Computed values

Crystal  Symmetry  Functional  Result
IrGdCa2  Cmcm  r2SCAN  cell volume 472.8 Å³; number of atoms in the cell 16; volume per atom 29.55 Å³
diamond cubic Si  Fd-3m  PBE  cell volume (8 atoms) 165.9 Å³
La10OSe14  I41/acd  MS2  cell volume 5306 Å³; number of formula units Z 8
RbCsSbF5  Amm2  PET-MAD-S 1.6+D3(BJ) (machine-learned potential)  cell volume (32 atoms) 628.7 Å³
ZrSeTe  P3m1  LDA  cell volume 78.87 Å³; number of formula units Z 1; volume per atom 26.29 Å³
ZrHf3S3Se5  P3m1  MACE-MPA-0+D3(BJ) (machine-learned potential)  cell volume (12 atoms) 277.0 Å³; volume per atom 23.09 Å³
LuCa3Sb3  R3c  r²SCAN+rVV10  cell volume (hexagonal axes, 42 atoms) 1211 Å³
tantalum pentoxide  Imma  r²SCAN+rVV10  cell volume 424.5 Å³; number of atoms in the cell 28; volume per atom 15.16 Å³
AuSr16Tl15Br32Cl16  P2  r²SCAN+rVV10  cell volume 2643 Å³; number of atoms in the cell 80
CoFeSi4  R-3m  PET-OMat-S (machine-learned potential)  cell volume (hexagonal axes) 233.8 Å³; number of formula units Z 3
SnPtHf6  P3  PBEsol  cell volume (Z = 3) 477.3 Å³
Ga4La3Si4  C2/m  r2SCAN  cell volume 471.9 Å³; number of formula units Z 2